| crystal | space group | functional | result |
|---|---|---|---|
| YScPt2Ga2 | P-3m1, #164 | DFT (r2SCAN) | plasma frequency 5.1 eV; RMS Fermi speed 0.63 ×10⁶ m/s; logarithmic average phonon frequency ω_log 8.5 meV; coupling-weighted RMS phonon energy 13 meV; λ⟨(ħω)²⟩ 95 meV²; energy below which phonons contribute 50% of the EPC constant λ 8.3 meV |
| Ba4PtGa3 | Pmm2, #25 | DFT (r2SCAN) | plasma frequency along the a axis 3.1 eV; b-axis plasma energy 2.3 eV; ħω_p,c 1.6 eV |
| full-Heusler ScAu2Al | - | DFT (r2SCAN) | plasma frequency 6.3 eV; RMS Fermi speed 0.75 ×10⁶ m/s; logarithmic average phonon frequency ω_log 4.6 meV; coupling-weighted RMS phonon energy 9.4 meV; λ⟨(ħω)²⟩ 120 meV²; energy below which phonons contribute 50% of the EPC constant λ 3.6 meV |
| ZrSnTe | P4/nmm, #129 | DFT (r2SCAN) | plasma frequency 2.2 eV; RMS Fermi speed 0.49 ×10⁶ m/s; logarithmic average phonon frequency ω_log 15 meV; coupling-weighted RMS phonon energy 17 meV; λ⟨(ħω)²⟩ 33 meV²; energy below which phonons contribute 50% of the EPC constant λ 16 meV |
| Hf3Si2 | P4/mbm, #127 | DFT (r2SCAN) | plasma frequency 3.6 eV; RMS Fermi speed 0.36 ×10⁶ m/s; total DOS at the Fermi level (both spins) 0.66 per eV per atom; electron–phonon mass-enhancement parameter λ 0.40; transport e-ph coupling strength (λ_tr) 0.42; phonon energy at which the cumulative transport electron-phonon coupling reaches half its total 16 meV |
| TiTaN | P3m1 | PBEsol+SOC | plasma frequency 3.0 eV; RMS Fermi speed 0.41 ×10⁶ m/s; logarithmic average phonon frequency ω_log 25 meV; coupling-weighted RMS phonon energy 38 meV; λ⟨(ħω)²⟩ 290 meV²; energy below which phonons contribute 50% of the EPC constant λ 23 meV |
| La3Ir2B2N3 | I4/mmm, #139 | DFT (r2SCAN) | plasma frequency 3.2 eV; RMS Fermi speed 0.50 ×10⁶ m/s; logarithmic average phonon frequency ω_log 23 meV; coupling-weighted RMS phonon energy 38 meV; λ⟨(ħω)²⟩ 650 meV²; energy below which phonons contribute 50% of the EPC constant λ 20 meV |
| ordered ZrTa0.5Nb0.5Ge | Immm, #71 | DFT (r2SCAN) | plasma frequency 4.3 eV; RMS Fermi speed 0.56 ×10⁶ m/s; logarithmic average phonon frequency ω_log 17 meV; coupling-weighted RMS phonon energy 20 meV; λ⟨(ħω)²⟩ 130 meV²; energy below which phonons contribute 50% of the EPC constant λ 18 meV |
| NiRu3Al4 | Pmmm | DFT (r2SCAN) | plasma frequency 5.4 eV; RMS Fermi speed 0.53 ×10⁶ m/s; logarithmic average phonon frequency ω_log 23 meV; coupling-weighted RMS phonon energy 27 meV; λ⟨(ħω)²⟩ 170 meV²; energy below which phonons contribute 50% of the EPC constant λ 22 meV |
| Y6Mg5In | Cmmm | DFT (r2SCAN) | plasma frequency 3.1 eV; RMS Fermi speed 0.31 ×10⁶ m/s; logarithmic average phonon frequency ω_log 14 meV; coupling-weighted RMS phonon energy 17 meV; λ⟨(ħω)²⟩ 110 meV²; energy below which phonons contribute 50% of the EPC constant λ 13 meV |
| Mg3Ni2Ga | Fd-3m, #227 | DFT (r2SCAN) | plasma frequency 4.3 eV; RMS Fermi speed 0.53 ×10⁶ m/s; logarithmic average phonon frequency ω_log 20 meV; coupling-weighted RMS phonon energy 23 meV; λ⟨(ħω)²⟩ 98 meV²; energy below which phonons contribute 50% of the EPC constant λ 20 meV |
| Pr4C2Cl5 | Immm, #71 | DFT (r2SCAN) | plasma frequency along the a axis 3.3 eV; b-axis plasma energy 0.91 eV; ħω_p,c 0.37 eV |
| AlB2-type YB2 | P6/mmm, #191 | DFT (r2SCAN) | plasma frequency 5.2 eV; RMS Fermi speed 0.67 ×10⁶ m/s; total DOS at the Fermi level (both spins) 0.28 per eV per atom; electron–phonon mass-enhancement parameter λ 0.41; transport e-ph coupling strength (λ_tr) 0.47; phonon energy at which the cumulative transport electron-phonon coupling reaches half its total 47 meV |
| L12 MnZn3 | Pm-3m, #221 | DFT (PBEsol) | plasma energy of the carriers of each spin 2.6 eV; density of states at the Fermi level per spin 0.19 per eV per atom; electron-phonon coupling strength for carriers of either spin 0.17; transport electron-phonon coupling constant for each spin channel 0.19 |
| CaCu5-type SrCu5 | P6/mmm, #191 | DFT (r2SCAN) | plasma frequency along the a axis 4.8 eV; ħω_p,c 7.5 eV |
| HoPtAl | Pnma | DFT (r2SCAN) | plasma frequency along the a axis 4.0 eV; b-axis plasma energy 4.0 eV; ħω_p,c 2.9 eV |
| ε-Cu3Sn | Pmmn, #59 | DFT (r2SCAN) | plasma frequency along the a axis 7.7 eV; b-axis plasma energy 7.5 eV; ħω_p,c 7.3 eV |
| Hf2ZrN2 | R-3m, #166 | DFT (r2SCAN) | plasma frequency along the a axis 3.0 eV; ħω_p,c 4.2 eV |
| LaMg2 | P6_3/mmc, #194 | DFT (r2SCAN) | plasma frequency 2.4 eV; RMS Fermi speed 0.26 ×10⁶ m/s; total DOS at the Fermi level (both spins) 0.99 per eV per atom; electron–phonon mass-enhancement parameter λ 0.81; transport e-ph coupling strength (λ_tr) 0.78; phonon energy at which the cumulative transport electron-phonon coupling reaches half its total 6.9 meV |
| InBi | P4/nmm | DFT (r2SCAN) | plasma frequency along the a axis 3.5 eV; ħω_p,c 2.7 eV |
| Mo2RhPt | Pmm2, #25 | PBEsol+SOC | plasma frequency along the a axis 6.8 eV; b-axis plasma energy 5.6 eV; ħω_p,c 4.6 eV |